Within r2SCAN+U shifted to the HSE06 gap, Mn2NbV3P6O24 (P1) is found to have an index of refraction at 589 nm for light polarized 42° from the c-axis of 1.80, an index of refraction at 589 nm for light polarized 49° from the c-axis of 1.82 and a RI at 589 nm (vibration direction 32° from b) of 1.90.
Ca2CoNpO6 (P21/c) was studied in r2SCAN+U shifted to the HSE06 gap, where its long-wavelength refractive index equals 2.17, its optical dielectric constant equals 4.71, its index of refraction at 589 nm equals 2.26, its long-wavelength Δn equals 0.022, its refractive-index anisotropy at 589 nm equals 0.025 and its Abbe number (νd) equals 15.
Within MACE-MPA-0 (machine-learned potential), Ag4Cu5 intermetallic (I4/mmm) is found to have a second-order elastic constant C44 of 55.15 GPa, a ν_VRH of 0.376, a vL (polycrystal) of 3.781 km s⁻¹, a polycrystalline shear wave velocity of 1.684 km s⁻¹ and a θD from elastic constants of 230.7 K.
Within r²SCAN, Sc2CoCu2 intermetallic (I4/mmm) is found to have a real part of the dielectric constant at a wavelength of 633 nm of 1.9 and an ε″(633 nm) of 14.
Within GGA-PBEsol, the gold indium silver antimonide Au2InAg2Sb (P-4m2) (remark: without LO-TO splitting) is found to have a maximum zone-center phonon frequency (no LO-TO splitting) of 152 1/cm.
InTlP2Se6 (P-1) was studied in HSE06 (remark: it relaxed far from the starting structure), where its formation energy per atom equals -0.4 eV/atom.
Within r2SCAN+U, YFeAs2O8 (I-4m2) is found to have a Néel temperature of 34 K, a magnetic transition temperature from mean-field theory (MFT) of 58 K, a θCW of -52 K, an energy span of the magnon dispersion of 6.2 meV, a maximum spin wave speed c_max of 4.3 km s⁻¹ and a smallest spin wave velocity of 0.82 km s⁻¹.
the uranium neptunium plutonium nitride U3Np2PuN6 (C2/m) was studied in r²SCAN, where its 6d orbital population per U atom (occupied states) equals 2.0, its band center ε_6d − EF of occupied U states equals -3.26 eV, its 5f orbital population per U atom (occupied states) equals 2.7, its band center ε_5f − EF of occupied U states equals -1.26 eV, its 6d orbital population per Np atom (occupied states) equals 1.8 and its band center ε_6d − EF of occupied Np states equals -2.78 eV.
ordered RuGe0.5Si0.5 (P4/mmm) was studied in r²SCAN, where its imaginary part of the interband dielectric function at 3 eV equals 21 and its imaginary part of the interband dielectric function at 5 eV equals 6.3.
Within r2SCAN with HSE06 band edges, an interstitial hydrogen atom (H_i) in NbBaSbO6 (P-31c) (remark: further charges may be stable) is found to have a zero-phonon line energy E_ZPL for capture of a hole by the defect with charge 0 of 3.55 eV, a relaxation energy for hole capture in charge state 0 of 0.62 eV, a mean energy of the phonons coupled to hole capture by a centre of charge 0 of 76 meV, a lower limit of the Huang-Rhys parameter for hole capture at q = 0 of 8.1, a classical hole capture barrier from the configuration coordinate diagram (initial charge 0) of 3.50 eV and a PL peak position for radiative hole capture by the 0 charge state of 2.94 eV.
Within GW (G0W0@r2SCAN), substitutional nickel on the titanium site (Ni_Ti) in cubic TiSrO3 (25% Ni-doped) is found to have a calculated width of the largest electronic gap close to EF of 1.819 eV and a calculated HOMO-LUMO energy gap ΔEHL of 1.819 eV. In experiments on undoped TiSrO3 (cubic perovskite, Pm-3m), the band gap is 3.2 eV.
the nickel aluminum germanide Ni4AlGe (Pmc21) was studied in r²SCAN, where its lightness (L*) equals 79, its a* equals 2, its CIELAB b* equals 9 and its CIELAB chroma C* equals 9.
Within r2SCAN+rVV10, FrAgSnCl2F4 (C2) (+1.6% biaxial strain in the (001) plane) is found to have a calculated direct band gap of 2.993 eV.
Within r2SCAN+rVV10, La6Sb2TeSe3 (C2/m) is found to have a worst-axis resistivity scaling figure of merit ρ0 × λ of 29.8 ×10⁻¹⁶ Ω m².
Holes in Ba2ZrTiN4 (P4mm) was studied in r2SCAN+SOC (remark: The undoped crystal's own electrons and holes change the coefficient by 10 μV/K or more up to 10¹⁸ per cm³ at 900 K, and the second set's often at heavier doping and lower temperature too. Those values hang on the gap, and on giving electrons and holes the same relaxation time. r2SCAN usually makes a gap too narrow. HSE06 gives these bands a gap of 1.86 eV), where its thermoelectric power (TEP) at 600 K with doping of 1e+18 per cubic centimetre equals 685 μV/K, its thermoelectric power (TEP) at 600 K with doping of 1e+19 per cubic centimetre equals 488 μV/K, its thermoelectric power (TEP) at 600 K with doping of 1e+20 per cubic centimetre equals 299 μV/K and its thermoelectric power (TEP) at 600 K with doping of 1e+21 per cubic centimetre equals 148 μV/K.
Sn(100) on a C(110) (diamond type) substrate was studied in r2SCAN+rVV10, where its interfacial distance equals 1.99 Å.
Within rigid-ion Morse (force field), Sr4SiGeO8 (F222) (+0.75% shear deformation between [100] and [001]) is found to have a lowest zone-center optical phonon frequency (negative if imaginary) of 50.54 1/cm.
Ba4RhTeI2 (P2/m) was studied in r2SCAN+rVV10, where its average volume per atom equals 41 A^3/atom.
Electrons in α-GaAgO2 was studied in HSE06+SOC, where its thermoelectric power (TEP) at 300 K with doping of 1e+18 per cubic centimetre equals -370 μV/K, its thermoelectric power (TEP) at 300 K with doping of 1e+19 per cubic centimetre equals -183 μV/K and its thermoelectric power (TEP) at 300 K with doping of 1e+20 per cubic centimetre equals -54 μV/K.
Within GGA-PBEsol, AlGaHgS3Se (P1) (ε_biax = -3% in the (010) plane, all other strains zero) is found to have a calculated direct band gap of 1.579 eV.
Fd-3m PrMg2(110) on Ia-3d Y3Al5O12(110) was studied in r2SCAN+rVV10 with HSE06 band edges (remark: this method failed a lab check: a barrier's change between two metals on one substrate; 4f levels left out), where its electron Schottky barrier equals 1.43 eV and its hole Schottky barrier equals 4.82 eV.
SrYZn2Ga2 intermetallic (P-3m1) was studied in GGA-PBEsol, where its mean density of states in a window of roughly ±0.2 eV centred on EF equals 0.392 states/eV per atom.
Within r2SCAN-L, MnAu2Al intermetallic (P4/mmm) (remark: not the ground state) is found to have a mean density of states in a window of roughly ±0.4 eV centred on EF of 0.455 states/eV per atom, a spin polarisation in the vicinity of the Fermi level of -32.93 % and a highest spin magnetic moment among all atomic sites of 3.974 Bohr magnetons.
Within r²SCAN, substitutional lead on the indium site (Pb_In) in ScNi9In2 intermetallic (C2/m) (substituted fraction x = 1/6) is found to have an a-axis lattice constant of 8.336 Å, a b-axis length of 4.814 Å, a c of 8.309 Å, a mean dopant–neighbour distance over the 16 closest atoms of 2.932 Å and a ΔV/V (per-atom volumes) of 0.861 %.